{"formula": "K₂TiS₃", "sg": "C2/c", "case": "hole transport", "xc": "r2SCAN+SOC", "S at carrier concentration 1e+18 cm⁻³ and T = 600 K [μV/K]": 678, "S at carrier concentration 1e+19 cm⁻³ and T = 600 K [μV/K]": 480, "S at carrier concentration 1e+20 cm⁻³ and T = 600 K [μV/K]": 284, "S at carrier concentration 1e+21 cm⁻³ and T = 600 K [μV/K]": 108}
{"formula": "Al₂Sn₂O₇/AlGaAs₂ heterojunction", "xc": "dielectric-dependent PBE0", "remark": "a learned potential made the glass; this method failed its lab check", "calculated Eg (insulator) [eV]": 4.338}
{"formula": "BaYAgTe₃", "sg": "Cmcm", "case": "Zr-on-Y substitution", "xc": "r2SCAN+rVV10 with HSE06 band edges", "remark": "further charges may be stable", "E_ZPL (hole capture, initial charge 0) [eV]": 0.84, "reorganization energy for hole capture by the q = 0 defect [eV]": 0.21, "⟨ħω⟩ (h⁺ capture, initial q = 0) [meV]": 15, "lower bound on the electron–phonon coupling strength (Huang–Rhys S) for hole capture at defect charge 0": 14.2, "classical NMP hole-capture barrier (initial charge state 0) [eV]": 0.48, "emission peak energy for radiative hole capture in charge state 0 [eV]": 0.64}
{"formula": "silicon(IV) oxide", "sg": "C222₁", "case": "F-on-O substitution, Wyckoff site 8c, atomic coordinates 0.16, 0.22, 0.95", "xc": "r2SCAN with HSE06 band edges", "E_ZPL (hole capture, initial charge 0) [eV]": 4.77, "reorganization energy for hole capture by the q = 0 defect [eV]": 2.92, "⟨ħω⟩ (h⁺ capture, initial q = 0) [meV]": 55, "lower bound on the electron–phonon coupling strength (Huang–Rhys S) for hole capture at defect charge 0": 52.8, "classical NMP hole-capture barrier (initial charge state 0) [eV]": 0.29, "emission peak energy for radiative hole capture in charge state 0 [eV]": 1.86}
{"formula": "chalcopyrite cadmium tin diarsenide", "sg": "I4̄2d", "case": "(110) facet", "xc": "r2SCAN+rVV10", "E_vac − E_VBM [eV]": 5.18}
{"formula": "Tl₂AlPu₃O₁₂", "sg": "C2/m", "xc": "r2SCAN", "calculated minimum direct energy gap [eV]": 1.01, "calculated energy gap including spin-orbit interaction [eV]": 0.78}
{"formula": "ScAu₃", "sg": "I4/mmm", "xc": "r2SCAN", "Fermi-level DOS including spin-orbit effects [per eV per atom]": 0.39}
{"formula": "Zr₅Fe₆Al", "sg": "Immm", "xc": "r2SCAN+SOC", "magnetic anisotropy constant K [MJ/m³]": 0.013, "magnetization due to electron spin [T]": 0.46}
{"formula": "F-43m GaAs(110) on R3m BaTiO3(11-20)", "xc": "r2SCAN+rVV10", "work of interfacial separation [J/m2]": 1.15, "shortest distance across the interface [Å]": 1.97, "potential step due to the interface dipole [eV]": 1.70}
{"formula": "SrMg₂Ag₄", "sg": "I4/mmm", "case": "(100) facet, d_slab = 14.3 Å", "xc": "r2SCAN+SOC", "remark": "doubtful: it includes the strain energy of another functional's geometry", "E_surf [J/m2]": 0.97}
{"formula": "TaRh3Zn2", "sg": "P4/mmm", "xc": "r2SCAN", "Fermi-level DOS including spin-orbit effects [per eV per atom]": 0.29, "E_coh with spin-orbit coupling [eV/atom]": 4.94}
{"formula": "CaSnB₂S₆", "sg": "R3̄", "case": "temp. 600 K", "xc": "r2SCAN", "cutoff frequency for 50% of the phonon heat transport in 100 nm grains [1/cm]": 51, "cutoff frequency for 90% of the phonon heat transport in 100 nm grains [1/cm]": 176}
{"formula": "SrCF", "sg": "C2/m", "xc": "PET-MAD-S 1.6 (machine-learned potential)", "remark": "without LO-TO splitting", "highest optical phonon frequency at Γ [1/cm]": 1916}
{"formula": "ZnIn₂SnSb₄", "sg": "I4̄2m", "xc": "GW (G0W0 from HSE06)", "calculated electronic band gap [eV]": 0.43}
{"formula": "Li2ZrF6", "sg": "C2/c", "xc": "r2SCAN", "Zr 4d orbital occupancy per atom": 1.4, "centre of gravity of the occupied Zr 4d states with respect to the top of the valence band [eV]": -2.96, "F 2p orbital occupancy per atom": 5.6, "centre of gravity of the occupied F 2p states with respect to the top of the valence band [eV]": -1.68}
{"formula": "Sc₂RhSi₃", "sg": "P6₃/mmc", "xc": "r2SCAN", "enthalpy of formation [eV/atom]": -0.88}
{"formula": "Tl₂InNpO₆", "sg": "Fm3̄m", "xc": "r2SCAN", "nearest-neighbour Np–O distance [Å]": 2.03, "nearest-neighbour In–O distance [Å]": 2.19, "nearest-neighbour Tl–O distance [Å]": 2.98}
{"formula": "CdCl2-type cadmium dibromide", "case": "temp. 300 K", "xc": "r2SCAN+rVV10", "lattice thermal conductivity along the a axis within a single 100 nm grain [W m-1 K-1]": 1.9, "b-axis κph within one 100 nm crystallite [W m-1 K-1]": 1.9, "intragrain lattice thermal conductivity along c for a grain size of 100 nm [W m-1 K-1]": 0.49}
{"formula": "Sc₂AsPSe₈", "sg": "P1", "xc": "rVV10", "wavenumber of the lowest-lying optical phonon at the Brillouin zone centre (negative if imaginary) [1/cm]": 37.17}
{"formula": "Cu₂VO₃(AsO₄)", "sg": "Cm", "xc": "r2SCAN and HSE06", "elastic modulus c44 [GPa]": 59.2, "elastic modulus c55 [GPa]": 39.4, "elastic modulus c66 [GPa]": 22.0, "elastic modulus c15 [GPa]": 19.5, "elastic modulus c25 [GPa]": 25.1, "elastic modulus c35 [GPa]": 41.4}
{"formula": "rock-salt lanthanum monophosphide", "sg": "Fm3̄m", "experimental value": "formation enthalpy -72.2 kcal/mol (NaCl type)", "xc": "HSE06+D3", "enthalpy of formation [eV/atom]": -1.82}
{"formula": "C4H3ClO4", "sg": "P21/c", "xc": "r2SCAN+rVV10", "splitting of the top two valence bands [eV]": 0.00}
{"formula": "a-ZrO₂–HfO₂–Nb₂O₅–Y₂O₃ (44.4 mol% ZrO₂, 32.1 mol% HfO₂, 14.2 mol% Nb₂O₅, 9.3 mol% Y₂O₃)", "xc": "r2SCAN+rVV10", "remark": "a learned potential made the glass; this method failed its lab check; its conductivities tend to be low", "κAF(300 K) [W m-1 K-1]": 0.932, "Dth at 300 K [mm²/s]": 0.369}
{"formula": "Ti₄Ta₄Se₃S", "sg": "I4mm", "xc": "optB88-vdW", "DOS near EF (about ±0.4 eV) [states/eV per atom]": 0.598}
{"formula": "TlHoTe₂", "sg": "R3̄m", "experimental value": "density 7.48 g/cm³ (α-NaFeO2 type, X-ray density)", "xc": "r2SCAN+rVV10", "remark": "4f levels left out", "formation energy relative to the convex hull [meV atom⁻¹]": 0.0, "crystallographic density Dx [g cm⁻³]": 7.70, "ΔHf (incl. SOC) [eV/atom]": -1.189}
{"formula": "Fm-3m Pt(110) on Fd-3m MgSc2S4(110)", "xc": "r2SCAN+rVV10", "remark": "this method failed a lab check: work of separation", "work of interfacial separation [J/m2]": 2.19}
{"formula": "Ti₂AgSn", "sg": "P4/mmm", "xc": "r2SCAN", "density of states at the Fermi energy [per eV per atom]": 0.29}
{"formula": "ScTiZn", "sg": "P4/nmm", "xc": "PET-OMAD-S (machine-learned potential)", "wavenumber of the lowest-lying optical phonon at the Brillouin zone centre (negative if imaginary) [1/cm]": 105.5}
{"formula": "MnPS4", "sg": "C2/m", "xc": "r2SCAN+rVV10", "nearest-neighbour P–S distance [Å]": 2.26, "nearest-neighbour Mn–S distance [Å]": 2.29}
{"formula": "barium digermanide", "sg": "P6/mmm", "xc": "PBEsol+SOC", "remark": "doubtful", "average vF [10⁵ m/s]": 5.012}
{"formula": "RuO₂(110) on a CaSc₂O₄(001) substrate", "xc": "r2SCAN+rVV10 with HSE06 band edges", "remark": "this method failed a lab check: a barrier's change between two metals on one substrate", "Schottky barrier height for electrons [eV]": 3.47, "Schottky barrier height for holes [eV]": 1.73}
{"formula": "MgHg2ZnTeS3", "sg": "Cm", "xc": "PBEsol", "enthalpy of formation [eV/atom]": -0.56}